{"formula": "NiAs-type titanium arsenide", "sg": "P6_3/mmc", "xc": "r²SCAN+rVV10", "magnetic moment [μB/formula unit]": 0.00}
{"formula": "SnNb3S6", "sg": "P6_322", "xc": "r²SCAN+rVV10", "total spin moment [μB per formula unit]": 0.00}
{"formula": "LuYS3", "sg": "Pnma", "xc": "r²SCAN", "magnetic moment per formula unit [μB]": 0.00}
{"formula": "InTi3S6", "sg": "C2/m", "xc": "r²SCAN+rVV10", "total magnetic moment [μB/formula unit]": 0.00}
{"formula": "Mn2FeNi3", "sg": "Pmmm", "xc": "LAK", "remark": "another spin order may be lower", "magnetic moment [μB/formula unit]": 11.76}
{"formula": "Y3ScMg2", "sg": "P4/mmm", "xc": "r²SCAN", "net magnetic moment [μB/formula unit]": 0.00}
{"formula": "CeP5", "sg": "P2_1/m", "xc": "r²SCAN", "remark": "the magnetic order is undecided", "total spin moment per formula unit [μB]": 1.00}
{"formula": "rutile-type zirconia", "xc": "r²SCAN", "magnetic moment [μB per formula unit]": 0.00}
{"formula": "BiSb3Se6", "sg": "Pmn2_1", "xc": "r²SCAN+rVV10", "net moment [μB/formula unit]": 0.00}
{"formula": "Rb2CdO2", "sg": "I4/mmm", "xc": "r²SCAN", "total magnetic moment [μB/formula unit]": 0.00}
{"formula": "Ni2GaBi2", "sg": "P-3m1", "xc": "r²SCAN", "total spin moment per formula unit [μB]": 0.00}
{"formula": "LaSi2", "sg": "P42/mmc", "xc": "r²SCAN", "magnetic moment per formula unit [μB]": 0.00}
{"formula": "MgAl3NOF12", "sg": "R3m", "xc": "r²SCAN+rVV10", "net moment per formula unit [μB]": 0.00}
{"formula": "Li8Nb2O9", "sg": "P-1", "xc": "r²SCAN", "total magnetic moment [μB per formula unit]": 0.00}
{"formula": "Ra4ZrTi2SnO12", "sg": "R3m", "xc": "HSE06", "total spin moment [μB per formula unit]": 0.00}
{"formula": "La8Sb7", "sg": "Fm-3m", "xc": "r²SCAN", "net magnetic moment [μB per formula unit]": 1.28}
{"formula": "manganese(II) fluoride (MnF2)", "sg": "I4/mmm", "xc": "PBEsol", "total spin moment [μB/formula unit]": 0.00}
{"formula": "PbNi2Sn2O7", "sg": "I4/mmm", "xc": "LDA", "remark": "not the ground state", "total spin moment per formula unit [μB]": 3.56}
{"formula": "MnMgCl2Br2", "sg": "C2/m", "xc": "rVV10", "remark": "another spin order may be lower", "total spin moment [μB/formula unit]": 5.00}
{"formula": "MnFeCo2B2", "sg": "Fmm2", "xc": "PBE", "total magnetic moment [μB/formula unit]": 4.78}
{"formula": "cubic ZrPt3", "xc": "PBE", "total magnetic moment per formula unit [μB]": 0.00}
{"formula": "triiron aluminide (Fe3Al)", "sg": "I4/mmm", "xc": "r²SCAN", "magnetic moment per formula unit [μB]": 7.39}
{"formula": "RbPrO2", "sg": "R-3m", "xc": "r²SCAN", "remark": "4f moments left out", "total magnetic moment [μB/formula unit]": 0.00}
{"formula": "KSiBO4", "sg": "P6_3", "xc": "HSE06", "net magnetic moment [μB/formula unit]": 0.00}